crystal, case, method, remark, standard deviation of the (+2/+1) trap level above EV among sites [eV], standard deviation of the (+1/0) trap level above EV among sites [eV], standard deviation of the (+2/0) trap level above EV among sites [eV]
"glassy Si–N–O (40 at.% Si, 40 at.% N and 20 at.% O)", Fe interstitial, HSE06, this method failed its lab check in oxides; a learned potential made the glass, 0.44, 0.48, 0.30